Simulation summary

formula	space group	system	functional	remark	result
BaB2Se4	Cc, #9	interstitial barium	r²SCAN+rVV10 with HSE06 band edges	further charges may be stable	unpaired electrons (charge +2) 0.00; unpaired electrons (charge +1) 1
ordered inverse spinel magnesium orthotitanate	-	missing titanium atom	r²SCAN with HSE06 band edges	further charges may be stable	unpaired electrons (charge +1) 1; unpaired electrons (charge 0) 0.00; unpaired electrons (charge -1) 1
low-barium disilicate	-	iron atom occupying a silicon lattice site	r²SCAN with HSE06 band edges	further charges may be stable	unpaired electrons (charge +1) 3; unpaired electrons (charge 0) 4; unpaired electrons (charge -1) 5; unpaired electrons (charge -2) 4
ferroelectric orthorhombic zirconium dioxide	-	molybdenum atom occupying a zirconium lattice site	r²SCAN with HSE06 band edges	-	unpaired electrons (charge +2) 0.00; unpaired electrons (charge +1) 1; unpaired electrons (charge 0) 2; unpaired electrons (charge -1) 3; unpaired electrons (charge -2) 2; unpaired electrons (charge -3) 1
scheelite-type dysprosium niobate	-	tungsten atom occupying a niobium lattice site	r²SCAN with HSE06 band edges	-	unpaired electrons (charge +1) 0.00; unpaired electrons (charge 0) 1
CuSCN (copper(I) thiocyanate)	P6_3mc, #186	fluorine atom occupying a sulfur lattice site	r²SCAN with HSE06 band edges	further charges may be stable	unpaired electrons (charge 0) 1; unpaired electrons (charge -1) 0.00
In2Se3	Cc	In on Se's site, site 4a at 0.12 0.42 0.35	r²SCAN+rVV10 with HSE06 band edges	further charges may be stable	unpaired electrons (charge +3) 0.00; unpaired electrons (charge +2) 1; unpaired electrons (charge +1) 0.00; unpaired electrons (charge -1) 0.00
AlMg2AgTe4	I-42m, #121	missing tellurium atom	r²SCAN+rVV10 with HSE06 band edges	-	unpaired electrons (charge +2) 0.00; unpaired electrons (charge 0) 0.00; unpaired electrons (charge -1) 1; unpaired electrons (charge -2) 0.00
Ba2OSe	Pmn2_1, #31	nitrogen atom occupying an oxygen lattice site	r²SCAN+rVV10 with HSE06 band edges	further charges may be stable	unpaired electrons (charge +2) 1; unpaired electrons (charge 0) 1; unpaired electrons (charge -1) 0.00
Ni3Ta2S8	Pbam, #55	hydrogen interstitial defect	r²SCAN with HSE06 band edges	further charges may be stable	unpaired electrons (charge +1) 0.00; unpaired electrons (charge 0) 1
CoBO3	R-3c	interstitial B	r²SCAN with HSE06 band edges	-	unpaired electrons (charge +2) 3; unpaired electrons (charge +1) 2
RbTmP4O12	P21/c	interstitial O	r²SCAN with HSE06 band edges	-	unpaired electrons (charge +2) 0.00; unpaired electrons (charge +1) 1; unpaired electrons (charge 0) 0.00; unpaired electrons (charge -1) 1; unpaired electrons (charge -2) 0.00
AlTaO4	I41md	Al vacancy	r²SCAN with HSE06 band edges	-	unpaired electrons (charge +2) 1; unpaired electrons (charge 0) 1; unpaired electrons (charge -1) 0.00; unpaired electrons (charge -2) 1; unpaired electrons (charge -3) 0.00
PdRb2F6	Fm-3m, #225	sulfur atom occupying a fluorine lattice site	r²SCAN with HSE06 band edges	-	unpaired electrons (charge +1) 2; unpaired electrons (charge 0) 1; unpaired electrons (charge -1) 0.00
TaGaSrO5	C2/c, #15	lanthanum atom occupying a strontium lattice site	r²SCAN with HSE06 band edges	further charges may be stable	unpaired electrons (charge +1) 0.00; unpaired electrons (charge 0) 1
Nb4CsBr11	Pmma, #51	hydrogen interstitial defect	r²SCAN+rVV10 with HSE06 band edges	-	unpaired electrons (charge +1) 0.00; unpaired electrons (charge 0) 1
Ag2VO6As	P-1, #2	missing silver atom, site 2i at 0.11 0.39 0.21	r²SCAN with HSE06 band edges	further charges may be stable	unpaired electrons (charge 0) 1; unpaired electrons (charge -1) 0.00
ScYSe3	C2/m, #12	missing scandium atom, site 2d at 0 0.5 0.5	r²SCAN+rVV10 with HSE06 band edges	further charges may be stable	unpaired electrons (charge +1) 0.00; unpaired electrons (charge -2) 1; unpaired electrons (charge -3) 0.00
Bi2BaO4	C2/m, #12	potassium atom occupying a barium lattice site	r²SCAN+rVV10 with HSE06 band edges	further charges may be stable	unpaired electrons (charge 0) 1; unpaired electrons (charge -1) 0.00
Nb3Sb2Te5	I-43m, #217	missing antimony atom	r²SCAN with HSE06 band edges	-	unpaired electrons (charge +1) 0.00; unpaired electrons (charge 0) 1; unpaired electrons (charge -1) 0.00; unpaired electrons (charge -2) 1
Sc2(SeO3)3 (scandium selenite)	P6_3/m, #176	nitrogen atom occupying an oxygen lattice site, site 6h at 0.13 0.51 0.25	r²SCAN with HSE06 band edges	-	unpaired electrons (charge +1) 0.00; unpaired electrons (charge 0) 1; unpaired electrons (charge -1) 0.00
K2Zn(H2P2O7)2·2H2O	P-1, #2	missing potassium atom	r²SCAN with HSE06 band edges	further charges may be stable	unpaired electrons (charge 0) 1; unpaired electrons (charge -1) 0.00
beta-aluminium fluoride	-	oxygen atom occupying a fluorine lattice site, site 4c at 0 0.03 0.25	r²SCAN with HSE06 band edges	-	unpaired electrons (charge +1) 2; unpaired electrons (charge 0) 1; unpaired electrons (charge -1) 0.00
rhombohedral SbI3	R-3	Al on Sb's site	r²SCAN+rVV10 with HSE06 band edges	further charges may be stable	unpaired electrons (charge 0) 0.00; unpaired electrons (charge -1) 1; unpaired electrons (charge -2) 0.00
rhombohedral tricalcium silicate	R3m, #160	lithium atom occupying a calcium lattice site, site 9b at 0.18 0.82 0.55	r²SCAN with HSE06 band edges	further charges may be stable; The perfect crystal gains by a distortion that a defect or a carrier set off in another calculation, so it is probably unstable at 0 K, and these numbers are for the undistorted form	unpaired electrons (charge 0) 1; unpaired electrons (charge -1) 0.00
ordered AgIn0.5Ga0.5Te2	I-4, #82	missing tellurium atom	r²SCAN+rVV10 with HSE06 band edges	-	unpaired electrons (charge +2) 0.00; unpaired electrons (charge 0) 0.00; unpaired electrons (charge -1) 1; unpaired electrons (charge -2) 0.00
Sr2MgMoO6 (strontium magnesium molybdate)	I4/m, #87	missing oxygen atom, site 4e at 0 0 0.26	r²SCAN with HSE06 band edges	further charges may be stable	unpaired electrons (charge +2) 0.00; unpaired electrons (charge +1) 1
MoErO4Cl	C2/m, #12	interstitial oxygen	r²SCAN with HSE06 band edges	-	unpaired electrons (charge +2) 0.00; unpaired electrons (charge +1) 1; unpaired electrons (charge 0) 0.00; unpaired electrons (charge -1) 1; unpaired electrons (charge -2) 0.00
Ag2Ga2SeS3	C2	Ga on Ag's site	r²SCAN with HSE06 band edges	-	unpaired electrons (charge +2) 0.00; unpaired electrons (charge +1) 1; unpaired electrons (charge 0) 0.00
TiAs2O7 (titanium pyroarsenate)	C2/c, #15	aluminum atom occupying a titanium lattice site	r²SCAN with HSE06 band edges	further charges may be stable	unpaired electrons (charge 0) 1; unpaired electrons (charge -1) 0.00
N-niobium(V) oxide	C2/m, #12	missing oxygen atom, site 4i at 0.3 0 0.78	r²SCAN with HSE06 band edges	further charges may be stable; By its imaginary polar vibration the perfect crystal would distort at 0 K, and these numbers are for the undistorted form	unpaired electrons (charge +2) 0.00; unpaired electrons (charge +1) 1
wolframite-type scandium niobate	P2/c, #13	chlorine atom occupying an oxygen lattice site, site 4g at 0.24 0.11 0.59	r²SCAN with HSE06 band edges	-	unpaired electrons (charge +1) 0.00; unpaired electrons (charge 0) 1; unpaired electrons (charge -1) 0.00